Calculated properties

Crystal  Symmetry  System  Theory  Remark  Result
zinc-blende ZnSe  F-43m  Li on Zn's site next to interstitial H  HSE06  -  net spin moment (charge 0) 0 μB; net spin moment (charge -2) 0 μB
rutile (TiO2)  -  oxygen-site vacancy complexed with a niobium dopant on a titanium site  HSE06  sensitive to the host's soft mode  net spin moment (charge 0) 3 μB